Calculated properties

formula & space group & system & method & remark & electron effective mass [m₀] \\
\hline
V$_{2}$CrScO$_{6}$ & P1 & - & r2SCAN+U & - & 37.00 \\
hexagonal lithium peroxide & P6$_{3}$/mmc & -3% biaxial strain parallel to (10$\bar{1}$0) & DFT-r2SCAN & - & 0.98 \\
Nb$_{2}$Pb$_{3}$O$_{8}$ & R$\bar{3}$m & - & DFT-HSE06 & - & 1.55 \\
SnK$_{8}$Sb$_{4}$ & Fd$\bar{3}$m & - & r2SCAN+rVV10 & - & 0.22 \\
CsH$_{2}$F$_{3}$ & P2$_{1}$2$_{1}$2$_{1}$ & - & DFT-r2SCAN & - & 0.52 \\
MgTl$_{6}$Cl$_{8}$ & Fm$\bar{3}$m & - & r2SCAN+rVV10 & - & 0.34 \\
TiAg$_{2}$NaF$_{7}$ & Cm & - & LDA+U & - & 0.72 \\
CSe$_{2}$ (carbon diselenide) & P4$_{2}$/mnm & external pressure of 1.5 GPa & r2SCAN+D3(BJ) & doubtful & 0.76 \\